Computed values

Ca2NbN3 [C2/c, monoclinic], -2% biaxial strain in the (010) plane by DFT-r2SCAN => unit cell dimension a 5.794 angstrom, unit cell dimension b 10.79 angstrom, c 11.79 angstrom, ρ_calc 3.887 g/cm³, average nearest-neighbor distance 2.065 angstrom, shortest Nb–neighbor distance in the first coordination shell 1.868 angstrom